DFT results

Hf4C3O (Cmmm, no. 65) by r2SCAN -> elastic stiffness C44 173 GPa, elastic stiffness C55 187 GPa, elastic stiffness C66 168 GPa